First-principles data

compound & space group & theory & result \\
\hline
Ba2InAl & Imm2 & r2SCAN & mean Bader charge on barium atoms 1.04 e; mean Bader charge on indium atoms -1.51 e; mean Bader charge on aluminum atoms -0.57 e \\
Zn3Al2Cr12Se24 & I-4m2 & r2SCAN & mean Bader charge on zinc atoms 0.84 e; mean Bader charge on aluminum atoms 2.21 e; mean Bader charge on chromium atoms 1.28 e; mean Bader charge on selenium atoms -0.93 e \\
NbAu & Cmme & r2SCAN & mean Bader charge on niobium atoms 0.49 e; mean Bader charge on gold atoms -0.49 e \\
plumbous oxide (PbO) & P2_12_12_1 & r2SCAN & mean Bader charge on lead atoms 1.24 e; mean Bader charge on oxygen atoms -1.24 e \\
RhBe & Pm-3m & r2SCAN & mean Bader charge on rhodium atoms -1.57 e; mean Bader charge on beryllium atoms 1.57 e \\
Ca8Mn6Ti2O23 & Pmm2 & r2SCAN+U & mean Bader charge on calcium atoms 1.63 e; mean Bader charge on manganese atoms 1.96 e; mean Bader charge on titanium atoms 2.33 e; mean Bader charge on oxygen atoms -1.28 e \\
YNiRuB2 & I-4m2 & r2SCAN & mean Bader charge on yttrium atoms 1.79 e; mean Bader charge on nickel atoms -0.19 e; mean Bader charge on ruthenium atoms -0.53 e; mean Bader charge on boron atoms -0.54 e \\
NaHS3 & P21 & r2SCAN & mean Bader charge on sodium atoms 0.88 e; mean Bader charge on hydrogen atoms 0.14 e; mean Bader charge on sulfur atoms -0.34 e \\